LaOI (lanthanum oxyiodide) (P4/nmm, #129) by an estimate of Ce³⁺'s light (r2SCAN+U ΔSCF and a learned potential's force constants, scaled to measurement) → estimated Ce³⁺ 5d→4f emission energy 3.07 eV